Compound & Space group & Case & Theory & n-type Seebeck coefficient S (n = 10²¹ cm⁻³, T = 600 K, τ⁻¹ ∝ DOS) [μV K⁻¹] & Thermopower at 600 K for hole doping of 10²¹ cm⁻³ in the DOS scattering model [μV K⁻¹] \\
\hline
ThMgH$_6$ & R$\bar{3}$m, rhombohedral & temperature: 600, doping: 21 & scattering in proportion to the density of states in r²SCAN with spin-orbit coupling & -76 & 169 \\
AgCu$_3$TiSe$_4$ & P$\bar{4}$3m, cubic & temperature: 600, doping: 21 & scattering in proportion to the density of states in r²SCAN with spin-orbit coupling & -212 & 107 \\